First-principles data

Task: estimate the r2SCAN result for TaPd5Al4 in P4/mmm.
Answer: resistivity–mean free path product along the worst axis 13.3 ×10⁻¹⁶ Ω m²